r2SCAN+U gives orthorhombic La3CoO6 (space group No. 36) a root-mean-square displacement of La along one axis at 298 K of 0.075 angstrom, a root-mean-square displacement of Co along one axis at 298 K of 0.077 angstrom and a root-mean-square displacement of O along one axis at 298 K of 0.092 angstrom.

r2SCAN meta-GGA gives cubic TaPtAl (space group No. 216) a root-mean-square displacement of Ta along one axis at 298 K of 0.054 angstrom, a root-mean-square displacement of Pt along one axis at 298 K of 0.056 angstrom and a root-mean-square displacement of Al along one axis at 298 K of 0.069 angstrom.

r2SCAN+rVV10 gives BaGaAlSe4 (space group P4/nbm) a root-mean-square displacement of Ba along one axis at 298 K of 0.122 angstrom, a root-mean-square displacement of Ga along one axis at 298 K of 0.109 angstrom, a root-mean-square displacement of Al along one axis at 298 K of 0.106 angstrom and a root-mean-square displacement of Se along one axis at 298 K of 0.110 angstrom.

r2SCAN+rVV10 gives orthorhombic K2LiInBi2 (space group No. 72) a root-mean-square displacement of K along one axis at 298 K of 0.161 angstrom, a root-mean-square displacement of Li along one axis at 298 K of 0.167 angstrom, a root-mean-square displacement of In along one axis at 298 K of 0.129 angstrom and a root-mean-square displacement of Bi along one axis at 298 K of 0.131 angstrom.

r2SCAN+U gives triclinic Mg2MnAsO6 (space group No. 1) a root-mean-square displacement of Mg along one axis at 298 K of 0.070 angstrom, a root-mean-square displacement of Mn along one axis at 298 K of 0.060 angstrom, a root-mean-square displacement of As along one axis at 298 K of 0.053 angstrom and a root-mean-square displacement of O along one axis at 298 K of 0.069 angstrom.

r2SCAN+rVV10 gives K2AgP (space group Cmcm) a root-mean-square displacement of K along one axis at 298 K of 0.156 angstrom, a root-mean-square displacement of Ag along one axis at 298 K of 0.129 angstrom and a root-mean-square displacement of P along one axis at 298 K of 0.127 angstrom.

r2SCAN meta-GGA gives tetragonal ordered Mg0.5Hg0.25Cd0.25S (space group No. 121) a root-mean-square displacement of Mg along one axis at 298 K of 0.119 angstrom, a root-mean-square displacement of Hg along one axis at 298 K of 0.150 angstrom, a root-mean-square displacement of Cd along one axis at 298 K of 0.129 angstrom and a root-mean-square displacement of S along one axis at 298 K of 0.113 angstrom.

r2SCAN+U gives clinopyroxene CaCoGe2O6 a root-mean-square displacement of Ca along one axis at 298 K of 0.085 angstrom, a root-mean-square displacement of Co along one axis at 298 K of 0.074 angstrom, a root-mean-square displacement of Ge along one axis at 298 K of 0.068 angstrom and a root-mean-square displacement of O along one axis at 298 K of 0.086 angstrom.

r2SCAN meta-GGA gives thenardite-type Cd2SiO4 a root-mean-square displacement of Cd along one axis at 298 K of 0.087 angstrom, a root-mean-square displacement of Si along one axis at 298 K of 0.071 angstrom and a root-mean-square displacement of O along one axis at 298 K of 0.091 angstrom.

r2SCAN meta-GGA predicts that tetragonal HfZr2Pt4Sb4 (space group No. 121) has a root-mean-square displacement of Hf along one axis at 298 K of 0.065 angstrom, a root-mean-square displacement of Zr along one axis at 298 K of 0.065 angstrom, a root-mean-square displacement of Pt along one axis at 298 K of 0.070 angstrom and a root-mean-square displacement of Sb along one axis at 298 K of 0.071 angstrom.

r2SCAN meta-GGA predicts that Y2Ru2Al (space group Immm) has a root-mean-square displacement of Y along one axis at 298 K of 0.091 angstrom, a root-mean-square displacement of Ru along one axis at 298 K of 0.098 angstrom and a root-mean-square displacement of Al along one axis at 298 K of 0.092 angstrom.

r2SCAN meta-GGA gives orthorhombic Cs2LiPO4 (space group No. 36) a root-mean-square displacement of Cs along one axis at 298 K of 0.131 angstrom, a root-mean-square displacement of Li along one axis at 298 K of 0.124 angstrom, a root-mean-square displacement of P along one axis at 298 K of 0.102 angstrom and a root-mean-square displacement of O along one axis at 298 K of 0.128 angstrom.